{"formula": "Sc5GeS4", "sg": "I4/m", "xc": "SevenNet-l3i5 (machine-learned potential)", "elastic tensor component C44 [GPa]": 34.29, "ν (Hill average)": 0.303, "polycrystalline longitudinal sound velocity [km/s]": 6.250, "speed of sound (shear waves, polycrystal) [km/s]": 3.324, "θD^el [K]": 416.9}
{"formula": "SrPaBr6", "sg": "C2/c", "xc": "r2SCAN+rVV10", "average volume of strontium atoms by Bader partitioning [Å3]": 19.6, "average volume of protactinium atoms by Bader partitioning [Å3]": 20.7, "average volume of bromine atoms by Bader partitioning [Å3]": 42.5}
{"formula": "LiMg2Rh", "sg": "Fm-3m", "xc": "r²SCAN", "imaginary part of the interband dielectric function at 3 eV": 9.0, "imaginary part of the interband dielectric function at 5 eV": 2.3}
{"formula": "HfVSi", "sg": "P4/nmm", "case": "(110) facet", "xc": "r²SCAN", "work function [eV]": 3.97}